Calculated properties

Calculations on Be2ZnBaO4 (P-62c) with r2SCAN yield an energy above the convex hull of 41 meV per atom, a cohesive energy (E_coh) of 5.39 eV/atom and a density of 4.90 g/cm^3. With r2SCAN+rVV10, we obtain for Ba3ZnIn (Cmcm) an ε1 at 633 nm of -6.5 and an absorptive part ε2 of the complex permittivity for 633 nm light of 13. Calculations on a defect pair of N replacing O and F replacing O in rutile SnO2 (P42/mnm) with HSE06 (remark: F_O–N_O(+5) may not be converged; the host may rearrange around F_O–N_O(+5); N_O(+4) may not be converged; the host may rearrange around N_O(+4)) yield a pairing energy (positive = bound) for F_O^{•} + N_O^{••••} → (F_O-N_O)^{•••••} of -0.99 eV. With HSE06, we obtain for Be2Cd2MgTe5 (I-4m2) (strained +3.38% in shear between [001] and [110]) a theoretical electronic band gap of 2.42 eV. Calculations on Pt3Co4Fe (Immm) with r2SCAN yield a size of the spin moment per iron atom with spin-orbit interaction included of 3.34 μB, a size of the spin moment per cobalt atom with spin-orbit interaction included of 2.06 μB, a size of the spin moment per platinum atom with spin-orbit interaction included of 0.36 μB and a total spin magnetic moment with spin-orbit coupling of 12.00 μB per formula unit. Calculations on Ag2BaTe2 (P-1) with r2SCAN+rVV10 yield an effective mass mn* for electrons 28° away from [101] of 0.16 mₑ, an effective mass mn* for electrons 12° away from [10−1] of 0.21 mₑ and a conduction-band effective mass at 4° to the b direction of 0.29 mₑ. Calculations on the (201) surface of Ca2GeB2O7 (P-421m) (ending in O over O, O and B, from the bulk band edges) with HSE06 yield a surface electron affinity (EA) of 1.11 eV. With r2SCAN+rVV10, we obtain for NaLiSr2Br6 (R3) a sodium electric field gradient (Vzz) of 0.076 ×10²¹ V/m², an EFG asymmetry parameter η at the Na site of 0.00, a magnitude of the Na quadrupole coupling constant of 0.190 MHz, a frequency of the uppermost Na NQR line of 0.095 MHz, a lithium electric field gradient (Vzz) of 0.005 ×10²¹ V/m² and an EFG asymmetry parameter η at the Li site of 0.00.